According to GFN1-xTB (tight binding), In6P4SbAs [No. 5] has a cell volume V (24 atoms) of 667.8 Å³.
According to r2SCAN, MnFe2Ge2 [No. 51] has a cell volume V of 140.8 Å³ and a number of atoms in the cell of 10.
At the r2SCAN level, BaGdSi4N7 [No. 186] shows a cell volume V of 318.2 Å³, a number of formula units Z of 2 and a volume per atom of 12.24 Å³.
According to r2SCAN, Sr2GeO4 [No. 139] has a cell volume V of 182.5 Å³, a number of formula units Z of 2 and a volume per atom of 13.04 Å³.
At the r2SCAN level, Ti2SiP [No. 194] shows a cell volume V (Z = 2) of 127.9 Å³.
According to r2SCAN, rock-salt SrO [Fm-3m] has a cell volume V (Z = 4) of 137.4 Å³.
At the r2SCAN+rVV10 level, Na4Fe2ZnAs4 [I-42m] shows a cell volume V (Z = 2) of 449.2 Å³ and a volume per atom of 20.42 Å³.
According to r2SCAN, BaTe2 [I4/mcm] has a cell volume V (12 atoms) of 474.5 Å³.
According to PET-OMAD-S (machine-learned potential), Ge2C [No. 227] has a cell volume V (48 atoms) of 688.2 Å³.
According to HSE06, MgNiO3 [No. 148] has a cell volume V (hexagonal axes) of 276.8 Å³ and a number of atoms in the cell of 30.
According to r2SCAN, MnNi2ZnN [No. 123] has a cell volume V (Z = 2) of 110.2 Å³.
At the PBE level, BaGe [No. 63] shows a cell volume V (Z = 4) of 268.2 Å³.
At the r2SCAN level, CaNiRuSi2 [No. 119] shows a cell volume V (10 atoms) of 159.0 Å³ and a volume per atom of 15.90 Å³.
According to r2SCANh, YAg8Ga7O16 [P1] has a cell volume V (Z = 1) of 447.0 Å³.
According to r2SCAN, EuNi4Cu [No. 187] has a cell volume V of 83.34 Å³ and a number of atoms in the cell of 6.
According to r2SCAN+rVV10, Rb3LuP2 [No. 72] has a cell volume V of 852.0 Å³ and a number of atoms in the cell of 24.
At the PBEsol level, Rh2Ni2Mg3In [No. 69] shows a cell volume V (32 atoms) of 463.2 Å³ and a volume per atom of 14.48 Å³.
According to r2SCAN, Na2Ba4W2O11 [No. 38] has a cell volume V (Z = 2) of 595.5 Å³.
At the r2SCAN+rVV10 level, C17H15NO5 [P-1] shows a cell volume V of 697.7 Å³ and a number of atoms in the cell of 76.
At the HSE06 level, Zr3Pb [No. 194] shows a cell volume V of 181.6 Å³ and a number of atoms in the cell of 8.
According to r2SCAN, Zr4FeCo [No. 97] has a cell volume V of 224.9 Å³ and a number of atoms in the cell of 12.
According to r2SCAN+rVV10, C12H22B12Cl12N4 [No. 2] has a cell volume V of 778.7 Å³, a number of formula units Z of 1 and a volume per atom of 12.56 Å³.
According to EAM (force field), MoPt2Cu [No. 123] has a cell volume V (4 atoms) of 57.28 Å³.
According to PBEsol, zinc-blende GaSb [F-43m] has a cell volume V (Z = 4) of 228.6 Å³.
According to r2SCAN, BaMg2P2 [No. 139] has a cell volume V of 240.4 Å³ and a number of formula units Z of 2.
According to r2SCAN+D4, TiSbI3Cl4 [P-3] has a cell volume V of 668.3 Å³ and a number of atoms in the cell of 18.
At the PBE level, Cu2BC2 [I4/mmm] shows a cell volume V of 98.75 Å³ and a number of atoms in the cell of 10.
According to r2SCAN, MgHgBeS3 [No. 156] has a cell volume V of 125.2 Å³ and a number of formula units Z of 1.
At the r2SCAN+rVV10 level, K2Ni3Se4 [No. 70] shows a cell volume V (72 atoms) of 1621 Å³.
At the vdW-DF3-opt2 level, MgIn2O4 [No. 11] shows a cell volume V of 188.9 Å³ and a number of atoms in the cell of 14.
According to PBEsol+D3, NaS [No. 71] has a cell volume V (8 atoms) of 177.4 Å³ and a volume per atom of 22.17 Å³.
According to PET-OMat-S (machine-learned potential), Sr3CdFe2O6 [C2/m] has a cell volume V of 357.7 Å³ and a number of formula units Z of 2.